Simulation summary

r²SCAN+rVV10 predicts that monoclinic Ca4Te2SeS (space group P2/m) has a field gradient Vzz (Se) of -3.29 ×10²¹ V/m², a field gradient's asymmetry (Se) of 0.36, a field gradient Vzz (S) of -1.35 ×10²¹ V/m², a field gradient's asymmetry (S) of 0.39, a quadrupole coupling size (S) of 2.26 MHz and a highest NQR line (S) of 1.16 MHz.
MACE-MPA-0 (machine-learned potential) predicts that orthorhombic LaCuSn2 (space group Cmcm) has an energy of formation of -0.5 eV/atom.
r²SCAN+rVV10 predicts that rhombohedral Ag2PbHgBr6 (space group R3) has an energy above hull of 41 meV/atom, a cohesive energy of 2.52 eV/atom, a density of 6.23 g/cm³ and a formation energy with spin-orbit coupling of -0.579 eV/atom.
r²SCAN predicts that rhombohedral Cu3Cr9Se16 (space group R3m) has a states at the Fermi level per eV per atom of its element (Cu 3d) of 0.28, a states at the Fermi level per eV per atom of its element (Cr 3d) of 0.23 and a states at the Fermi level per eV per atom of its element (Se 4p) of 0.27.